r²SCAN predicts that Cu2La3Ni2Si4 in No. 71 has an elastic tensor component C11 of 195 GPa, an elastic tensor component C12 of 55.8 GPa, an elastic tensor component C13 of 65.1 GPa, an elastic tensor component C22 of 165 GPa, an elastic tensor component C23 of 72.7 GPa and an elastic tensor component C33 of 182 GPa. r²SCAN predicts that CCaCuMn in No. 129 has an elastic tensor component C11 of 185 GPa, an elastic tensor component C12 of 84.1 GPa, an elastic tensor component C13 of 31.2 GPa, an elastic tensor component C33 of 152 GPa, an elastic tensor component C44 of 15.2 GPa and an elastic tensor component C66 of 106 GPa. r²SCAN predicts that Ba2Ta15O32 in R-3 has an elastic tensor component C15 of 5.5 GPa. r²SCAN gives LaPtAuGa2 in P4/nmm an elastic tensor component C11 of 169 GPa, an elastic tensor component C12 of 68.5 GPa, an elastic tensor component C13 of 101 GPa, an elastic tensor component C33 of 162 GPa, an elastic tensor component C44 of 39.2 GPa and an elastic tensor component C66 of 10.2 GPa.